rVV10 run on ZnSiSe3 (space group R-3) finished: elastic constant C33 = 40.21 GPa, elastic constant C44 = 4.35 GPa, highest zone-centre vibration of the computed cell = 379.8 cm⁻¹, Poisson's ratio (Hill average) = 0.326
PBE0 run on skutterudite rhodium triarsenide finished: elastic constant C33 = 266 GPa, elastic constant C44 = 85.9 GPa, elastic constant C66 = 85.9 GPa
PBEsol run on Nb3Mo3GaGe (niobium molybdenum gallium germanide) (space group R3) finished: elastic constant C33 = 340.6 GPa, elastic constant C44 = 123.0 GPa, Poisson's ratio (Hill average) = 0.285, longitudinal speed of sound in a polycrystal = 6.229 km/s, transverse speed of sound in a polycrystal = 3.414 km/s, elastic Debye temperature = 452.6 K
vdW-DF2 run on indium arsenide (InAs) finished: elastic constant C33 = 55.3 GPa, elastic constant C44 = 27.6 GPa, elastic constant C66 = 27.6 GPa [lab value: C44 = 40 GPa (zincblende, 298 K)]
revPBE run on Na3Li(SO4)2·6H2O (space group R3c) finished: elastic constant C33 = 42.0 GPa, elastic constant C44 = 10.8 GPa, elastic constant C66 = 11.4 GPa
r²SCAN run on Na3LuCl6 (sodium lutetium chloride) (space group R-3) finished: elastic constant C33 = 43.07 GPa, elastic constant C44 = 14.19 GPa, Poisson's ratio (Hill average) = 0.299, longitudinal speed of sound in a polycrystal = 3.650 km/s, transverse speed of sound in a polycrystal = 1.955 km/s, elastic Debye temperature = 219.9 K
optB86b-vdW run on paraelectric antimony sulfoiodide (space group Pnma) finished: elastic constant C33 = 30.6 GPa, elastic constant C44 = 22.0 GPa
PBEsol run on Mg4ZnO5 (space group R3m) finished: elastic constant C33 = 223.8 GPa, elastic constant C44 = 38.00 GPa, Poisson's ratio (Hill average) = 0.340, longitudinal speed of sound in a polycrystal = 7.359 km/s, transverse speed of sound in a polycrystal = 3.620 km/s, elastic Debye temperature = 529.8 K